Q: What does r²SCAN give for Li2EuGeSe2S2 (C2)?
A: The main component V_zz of the EFG tensor at Li is 0.183 ×10²¹ V/m², the asymmetry parameter of the electric field gradient at Li is 0.05, the magnitude of the Li quadrupole coupling constant is 0.177 MHz, the highest ν_NQR(Li) is 0.089 MHz, the main component V_zz of the EFG tensor at Eu is -2.93 ×10²¹ V/m² and the asymmetry parameter of the electric field gradient at Eu is 0.57.

Q: What does r²SCAN give for SrZnSn (P63/mmc)?
A: The main component V_zz of the EFG tensor at Sr is -0.18 ×10²¹ V/m², the asymmetry parameter of the electric field gradient at Sr is 0.00, the magnitude of the Sr quadrupole coupling constant is 1.31 MHz, the highest ν_NQR(Sr) is 0.218 MHz, the main component V_zz of the EFG tensor at Zn is 9.98 ×10²¹ V/m² and the asymmetry parameter of the electric field gradient at Zn is 0.00.

Q: What does r²SCAN+rVV10 give for ZnRe2O8·4H2O (P-1)?
A: The main component V_zz of the EFG tensor at Zn is 5.15 ×10²¹ V/m², the asymmetry parameter of the electric field gradient at Zn is 0.37, the magnitude of the Zn quadrupole coupling constant is 15.2 MHz, the highest ν_NQR(Zn) is 4.44 MHz, the main component V_zz of the EFG tensor at Re is -3.97 ×10²¹ V/m² and the asymmetry parameter of the electric field gradient at Re is 0.72.

Task: estimate the r²SCAN+rVV10 result for C16H13Cl2N3S (C2/c).
Answer: main component V_zz of the EFG tensor at S -18.4 ×10²¹ V/m², asymmetry parameter of the electric field gradient at S 0.99, magnitude of the S quadrupole coupling constant 30.9 MHz, highest ν_NQR(S) 17.8 MHz, main component V_zz of the EFG tensor at Cl 36.1 ×10²¹ V/m² and asymmetry parameter of the electric field gradient at Cl 0.07

Q: What does r²SCAN give for CaPd4As2 (Cmmm)?
A: The main component V_zz of the EFG tensor at Ca is -1.85 ×10²¹ V/m², the asymmetry parameter of the electric field gradient at Ca is 0.17, the magnitude of the Ca quadrupole coupling constant is 1.82 MHz, the highest ν_NQR(Ca) is 0.389 MHz, the main component V_zz of the EFG tensor at As is 14.1 ×10²¹ V/m² and the asymmetry parameter of the electric field gradient at As is 0.13.

Q: What does r²SCAN give for YTiCo2 (P4/mmm)?
A: The main component V_zz of the EFG tensor at Co is -1.97 ×10²¹ V/m², the asymmetry parameter of the electric field gradient at Co is 0.00, the magnitude of the Co quadrupole coupling constant is 20.0 MHz and the highest ν_NQR(Co) is 4.29 MHz.

Task: estimate the r²SCAN result for Li2AgIrF8 (Cmmm).
Answer: main component V_zz of the EFG tensor at Li -0.056 ×10²¹ V/m², magnitude of the Li quadrupole coupling constant 0.054 MHz, highest ν_NQR(Li) 0.027 MHz and main component V_zz of the EFG tensor at Ag 8.46 ×10²¹ V/m²

Task: estimate the r²SCAN result for HfZrCuZn (P4mm).
Answer: main component V_zz of the EFG tensor at Zn -1.10 ×10²¹ V/m², asymmetry parameter of the electric field gradient at Zn 0.04, magnitude of the Zn quadrupole coupling constant 3.23 MHz and highest ν_NQR(Zn) 0.969 MHz

Q: What does r²SCAN give for Ni3Cu2Ge2 (R-3m)?
A: The main component V_zz of the EFG tensor at Cu is -3.29 ×10²¹ V/m², the asymmetry parameter of the electric field gradient at Cu is 0.00, the magnitude of the Cu quadrupole coupling constant is 17.5 MHz, the highest ν_NQR(Cu) is 8.74 MHz, the main component V_zz of the EFG tensor at Ge is 10.5 ×10²¹ V/m² and the asymmetry parameter of the electric field gradient at Ge is 0.00.

Q: What does r²SCAN give for KRh(SO4)2 (C2/m)?
A: The main component V_zz of the EFG tensor at S is -2.68 ×10²¹ V/m², the asymmetry parameter of the electric field gradient at S is 0.23, the magnitude of the S quadrupole coupling constant is 4.49 MHz and the highest ν_NQR(S) is 2.27 MHz.

Q: What does r²SCAN give for LaAc3N4 (Cmmm)?
A: The main component V_zz of the EFG tensor at La is 1.60 ×10²¹ V/m², the asymmetry parameter of the electric field gradient at La is 0.34, the magnitude of the La quadrupole coupling constant is 7.97 MHz and the highest ν_NQR(La) is 1.69 MHz.

Q: What does r²SCAN give for Mg8PtSn2 (Immm)?
A: The main component V_zz of the EFG tensor at Sn is 2.28 ×10²¹ V/m² and the asymmetry parameter of the electric field gradient at Sn is 0.70.